When Ba2AgPO6 (space group I4/m) is calculated with HSE06, the volume is 12.9 Å³/atom.

In the lab, HgSe (zinc blende, F-43m) shows an electron mass of 0.03 m_e. When HgSe (space group Pnma) is calculated with HSE06+D3, the electron effective mass is 0.42 m_e.